Computed values

NiTe2O5 [P-1]
functional: r²SCAN+U
volume of the unit cell (Z = 2): 225.4 Å³

CaMgNi4 [F-43m]
functional: r2SCAN meta-GGA
volume of the unit cell (Z = 4): 335.0 Å³

GdTiVB6 [Pmma]
functional: DFT (PBE)
volume of the unit cell (Z = 2): 173.2 Å³

In2NiAg [F-43m]
functional: DFT (PBE)
volume of the unit cell: 299.8 Å³
number of atoms in the cell: 16

MnSiO3 (manganese metasilicate) [P2_1/c]
functional: HSEsol
volume of the unit cell (40 atoms): 454.8 Å³
volume per atom: 11.37 Å³

Sc6O4Se5 [C2/m]
functional: r²SCAN+rVV10
volume of the unit cell (Z = 2): 520.8 Å³

Al4Sb3As [P-43m]
functional: PET-OMat-S (machine-learned potential)
volume of the unit cell: 227.7 Å³
number of formula units Z: 1

MgAlRhO4 [Imma]
functional: r2SCAN meta-GGA
volume of the unit cell (28 atoms): 281.7 Å³